Computed values

ZrRuFeAl (F-43m) / LDA / unit cell volume: 222.5 Å³ / number of atoms in the cell: 16 / volume per atom: 13.91 Å³
face-centered cubic Nb / MACE-MPA-0 (machine-learned potential) / unit cell volume: 75.03 Å³ / number of atoms in the cell: 4 / volume per atom: 18.76 Å³
cubic BAs (F-43m) / AFQMC / unit cell volume: 109.1 Å³ / number of atoms in the cell: 8
triclinic Cs3Zn4Sb5O18 (P-1) / r²SCAN+rVV10 / unit cell volume: 933.0 Å³ / number of atoms in the cell: 60 / volume per atom: 15.55 Å³
rhombohedral Pb4SSe2Te (R3m) / PET-OMat-S (machine-learned potential) / unit cell volume (hexagonal axes): 732.8 Å³ / number of formula units Z: 3
Cd6STe5 (C2/m) / PBEsol / unit cell volume (24 atoms): 617.6 Å³ / volume per atom: 25.73 Å³
Ag2CuAl5 (Cmmm) / MACE-MPA-0 (machine-learned potential) / unit cell volume (Z = 2): 254.8 Å³
cubic CsPbBO3 (P213) / r2SCAN / unit cell volume (Z = 4): 515.0 Å³ / volume per atom: 21.46 Å³
monoclinic MgPb4S4Se (C2/m) / r2SCAN / unit cell volume (Z = 2): 511.9 Å³ / volume per atom: 25.59 Å³
tetragonal Sc2Rh4ZnAl (P4/mmm) / vdW-DF3-opt1 / unit cell volume: 117.1 Å³ / number of atoms in the cell: 8 / volume per atom: 14.64 Å³
monoclinic Ni2FeSe4 (C2/m) / r2SCAN / unit cell volume (14 atoms): 250.0 Å³
Fr3MnH6 (Fm-3m) / r2SCAN / unit cell volume (40 atoms): 848.8 Å³
tetragonal Sr3Fe2O5Cl2 (I4/mmm) / PBE / unit cell volume (Z = 2): 389.0 Å³ / volume per atom: 16.21 Å³
triclinic Hf2Ta2O9 (P-1) / r2SCAN / unit cell volume: 151.2 Å³ / number of atoms in the cell: 13
orthorhombic Mn2FeCo3Ni6 (Pmm2) / MACE-MPA-0 (machine-learned potential) / unit cell volume (12 atoms): 136.2 Å³
monoclinic Ga4SnSe7 (Pc) / RPBE / unit cell volume: 724.6 Å³ / number of formula units Z: 2